First-principles data

r2SCAN+rVV10 with independent particles and HSE06's gap run on rhombohedral Ga3InSe4 [R3m] finished: independent-particle electronic dielectric constant = 7.33, spread of the absorption onset energy E_onset between polarisations = 1.23 eV, theoretical maximum solar cell efficiency for a film 500 nm thick = 22.9 %, linear absorption coefficient at a wavelength of 589 nm = 1.57 per μm
LDA run on monoclinic BiClHgS2 [C2/m] finished: atomic volume = 24.9 Å³ per atom
EAM (force field) run on cubic Ag3Pb [Pm-3m] finished: bulk modulus B0 = 78 GPa
PBE run on L10 HgPd, (110)-oriented surface finished: E_vac − EF = 4.41 eV
PBEsol with the coupling to phonons run on Ti3Ta2Sb [P4/mmm] finished: Sommerfeld coefficient = 24.41 mJ/(mol K²)
Boltzmann equation in PET-MAD, on a structure that the potential relaxed and DFT didn't run on rhombohedral Ba2LaO6Sb [R-3], temperature: 300 finished: relative weight of the Wigner coherence term in κ_lat at 300 K (BTE with an ML interatomic potential) = 23 %, relative weight of the four-phonon channel in the scattering of phonons that carry heat, from MLIP-based Boltzmann transport at 300 K = 21 %, phonon mean free path at 50% cumulative lattice thermal conductivity at 300 K (BTE, machine-learning potential) = 2.2 nm
PBEsol run on zinc-blende CdS [F-43m], +1.5% (110) biaxial strain finished: theoretical energy band gap = 0.90 eV [measured: unstrained CdS (sphalerite, F-43m): band gap = 2.42 eV (298 K)]
PBEsol run on cubic GaLi2Zn [F-43m] finished: theoretical energy band gap = 0.00 eV
r²SCAN run on rhombohedral C2CrKO6 [R-3] finished: crystallographic density Dx = 2.93 g/cm3, cohesive energy (E_coh) = 5.53 eV atom⁻¹
PET-MAD-S 1.6 (machine-learned potential) run on monoclinic TaW6 [C2/m], (001)-oriented surface, 21.0 Å slab finished: surface energy per unit area = 3.92 J/m²
G₀W₀@r2SCAN run on rhombohedral CsGeI3 [R3m], start: r²SCAN finished: smallest direct quasiparticle gap from G0W0 on top of r2SCAN = 1.43 eV, energy difference between the lowest direct and fundamental quasiparticle gaps (G₀W₀, r²SCAN starting point) = 0.00 eV [measured: band gap = 1.6 eV]
LDA run on tetragonal Lu4Pd3 [I4/mmm], compare: mixture finished: DFT-LDA atomic volume = 20.07 Å³ per atom, E_f (LDA) = -0.764 eV atom⁻¹